According to DFT (LDA), Ag2SnSe2Te (space group Cmc21) has a cell volume per atom of 28 Å^3/atom.

At the DFT-HSE06 level, Cl incorporated on the O sublattice in calcium scandium oxide (CaSc2O4) (space group Cmcm) (Wyckoff 4c, x = 0, y = 0.45, z = 0.25) (remark: further charges may be stable) shows a (+1/0) donor level above the valence band of 4.46 eV and a (+1/0) donor level below the conduction band of 0.03 eV.

According to r²SCAN with HSE06 band edges, vanadium incorporated on the Ga sublattice in Ga2Si2O7 (space group P21/c) has a number of unpaired electrons in the +2 charge state of 0.00, a number of unpaired electrons in the +1 charge state of 1, a number of unpaired electrons in the 0 charge state of 2 and a number of unpaired electrons in the -1 charge state of 3.

At the DFT-r2SCAN level, NaAmNb4O12 (space group I4/mmm) shows a Nb quadrupolar coupling magnitude of 31.4 MHz and a highest nuclear quadrupole resonance frequency of niobium of 5.02 MHz.

According to DFT-r2SCAN, CaMoN2 (space group P63/mmc) has a mean atoms-in-molecules (AIM) charge on Ca of 1.39 e, a mean atoms-in-molecules (AIM) charge on Mo of 1.70 e and a mean atoms-in-molecules (AIM) charge on N of -1.54 e.

At the r²SCAN+rVV10 level, C11H19N3O6 (space group P-1) shows an electron DOS effective mass of 12 mₑ, a Nc at 300 K of 9.8e+20 cm⁻³, a CB1–CB2 separation of 0.01 eV, a hole effective mass of 29 mₑ, an effective hole mass for density of states calculations of 14 mₑ and a 300 K effective density of valence-band states NV of 1.3e+21 cm⁻³.

At the rVV10 level, BiSBr (space group P21/m) (-0.8% biaxial strain in the (100) plane) shows a lowest zone-center optical phonon frequency (negative if imaginary) of 38.75 1/cm.

At the DFT-PBEsol level, In2Te (space group Fmm2) shows a cell volume per atom of 29 Å^3/atom.